Calculated properties

- cubic AlSb(110) on a SiO2(100) [P4_12_12] substrate: r2SCAN+rVV10 shortest distance across 1.71 Å
- tetragonal In(001) on a tetragonal CdZnTe2(100) [zincblende (110)] substrate: r2SCAN+rVV10 shortest distance across 2.85 Å, interface dipole -0.517 eV
- P-43m Cu3TaSe4(110) on Fd-3m Mg2GeO4(110): r2SCAN+rVV10 shortest distance across 2.01 Å
- tetragonal NbRu(111) on a rhombohedral KPrS2(10-14) substrate: r2SCAN+rVV10 shortest distance across 2.42 Å, interface dipole 1.50 eV
- cubic C(100) on a tetragonal SrWO4(001) substrate: r2SCAN+rVV10 shortest distance across 1.24 Å
- P-6m2 WN(10-10) on Fm-3m MgO(100): r2SCAN+rVV10 shortest distance across 2.08 Å, interface dipole 2.25 eV
- I4/mmm Mn3Ga(112) on Cmc21 Mg2PN3(100): r2SCAN+rVV10 shortest distance across 2.08 Å, interface dipole 2.40 eV
- tetragonal RuO2(100) on an orthorhombic TlF(100) substrate: r2SCAN+rVV10 shortest distance across 2.80 Å, interface dipole 0.788 eV